First-principles data

compound; space group; system; experimental value; theory; remark; result
SnGe2SiO8; Pm; -; -; r2SCAN+rVV10; -; hole eff. mass (directional harmonic avg.) 1.358 m₀
indium aluminum nitride InAlN2; P3m1, trigonal; -; -; PW91; -; hole eff. mass (directional harmonic avg.) 0.424 m₀
beryllium mercury zinc telluride Be3Hg2ZnTe6; P3m1, trigonal; -; -; PBE; -; hole eff. mass (directional harmonic avg.) 0.237 m₀
β-SrCN2; R-3m; +1.6% biaxial strain in the (0001) plane; -; PBEsol; -; "hole eff. mass (directional harmonic avg.) 0.871 m₀; E(ε) − E(0) 2.177 meV per atom; mean in-plane stress σ∥ (positive = tensile) 1.384 GPa"
GaAlN2; P3m1; +2% biaxial strain in the (11-20) plane; -; PBEsol+D3; -; hole eff. mass (directional harmonic avg.) 0.529 m₀
HfSi5N8; Pm, monoclinic; -; -; rev-vdW-DF2; -; hole eff. mass (directional harmonic avg.) 1.153 m₀
lithium zinc phosphide LiZnP; F-43m, cubic; at a pressure of 8 GPa; -; LDA (VWN); -; hole eff. mass (directional harmonic avg.) 0.223 m₀
lithium aluminum chromium sulfide LiAlCr4S8; F-43m, cubic; -; -; PBE; -; "hole eff. mass (directional harmonic avg.) 2.289 m₀; maximum site-projected spin moment 2.910 μB"
scandium copper sulfide ScCuS2; P3m1, trigonal; -; -; rev-vdW-DF2; -; hole eff. mass (directional harmonic avg.) 0.488 m₀
BaSb2O6; P-31m, trigonal; -; -; GLLB-SC; doubtful; hole eff. mass (directional harmonic avg.) 2.164 m₀
Al5InAs6; P31m; -; -; PBEsol; -; hole eff. mass (directional harmonic avg.) 0.244 m₀
rock-salt CsCl; Fm-3m; -; -; PBE+D3(BJ); doubtful; hole eff. mass (directional harmonic avg.) 2.028 m₀
H5As3O10; P-1; sheet, 2 layers; -; r2SCAN+D4; doubtful; hole eff. mass (directional harmonic avg.) 7.865 m₀
scandium gallium nitride ScGaN2; R-3m, rhombohedral; cell parameters taken from ScInN2; -; PBE; -; hole eff. mass (directional harmonic avg.) 0.604 m₀
barium lead tungsten oxide BaPbW2O8; I-4, tetragonal; -; -; rSCAN; -; "hole eff. mass (directional harmonic avg.) 2.821 m₀; mixing energy relative to PbWO4 and BaWO4 in the I41/a structure 8.587 meV per atom"
lithium fluoride LiF; Fm-3m, cubic; [001] axis strained by +1.5%, remaining dimensions unchanged; -; PBEsol; doubtful; hole eff. mass (directional harmonic avg.) 2.253 m₀
NaNCO; R3m; +2% biaxial strain in the (0001) plane; -; optB88-vdW; -; hole eff. mass (directional harmonic avg.) 2.472 m₀
indium gallium aluminum oxide InGa2AlO6; R3, rhombohedral; -; -; PBEsol; doubtful; hole eff. mass (directional harmonic avg.) 1.587 m₀
hexagonal La2O2S; P-3m1; +2.4% biaxial strain in the (0001) plane, other dimensions held; -; PBEsol; -; "hole eff. mass (directional harmonic avg.) 1.724 m₀; E(ε) − E(0) 16.23 meV per atom; mean in-plane stress σ∥ (positive = tensile) 5.327 GPa"
anatase TiO2; I41/amd; at 2.5 GPa; "TiO2 (anatase, I41/amd) at ambient pressure: hole mass = 0.8 m_e (298 K); TiO2 (rutile, P42/mnm) at ambient pressure: shear modulus = 112.44 GPa (single crystal, 298 K, Hill average from single-crystal constants, ultrasonic pulse), Young's modulus = 283 GPa (ceramic)"; PBEsol; -; "hole eff. mass (directional harmonic avg.) 1.383 m₀; Voigt–Reuss–Hill shear modulus 58.03 GPa; Hill Young's modulus EH 158.6 GPa; C11 381.9 GPa; C12 159.6 GPa"
yttrium tantalum oxide YTaO4; I-4m2, tetragonal; -; -; PBEsol; -; hole eff. mass (directional harmonic avg.) 2.871 m₀
3C-SiC; F-43m; -; hole mass = 0.45 m_e (3C); PBEsol+D3(BJ); -; hole eff. mass (directional harmonic avg.) 0.500 m₀
potassium copper selenide K5CuSe3; P-62m, hexagonal; cell parameters taken from K5NaSe3; -; r²SCAN; doubtful; hole eff. mass (directional harmonic avg.) 3.358 m₀
lithium silver indium telluride LiAgIn2Te4; I-4, tetragonal; -; -; vdW-DF-C09; -; hole eff. mass (directional harmonic avg.) 0.250 m₀
Li2GeN2; I4/mmm, tetragonal; -; -; PBE; -; hole eff. mass (directional harmonic avg.) 1.137 m₀
FeAs2; Pnnm; -1.5% uniaxial strain along [100]; -; PBEsol; doubtful: the gap is so narrow that the bands may be inverted; hole eff. mass (directional harmonic avg.) 0.618 m₀
yttrium scandium indium nitride YScInN3; P3m1, trigonal; -; -; PBEsol; doubtful; hole eff. mass (directional harmonic avg.) 0.412 m₀
HfZrGe2O8; C2/m; +1% uniaxial strain along [010]; -; AM05; -; hole eff. mass (directional harmonic avg.) 1.726 m₀
Ag2SiO3; Cmcm, orthorhombic; -; -; PBEsol; -; "hole eff. mass (directional harmonic avg.) 1.117 m₀; Voigt–Reuss–Hill shear modulus 22.85 GPa; Hill Young's modulus EH 62.04 GPa; νH 0.357; longitudinal sound velocity vl (polycrystalline) 4.258 km s⁻¹"
CdZnGeO4; Imma, orthorhombic; -; -; LDA; doubtful; hole eff. mass (directional harmonic avg.) 3.008 m₀
tetragonal BiOCl; P4/nmm, tetragonal; -; -; LDA; -; hole eff. mass (directional harmonic avg.) 1.138 m₀
magnesium zinc oxide MgZnO2; Cm, monoclinic; -; -; PBE; -; hole eff. mass (directional harmonic avg.) 0.870 m₀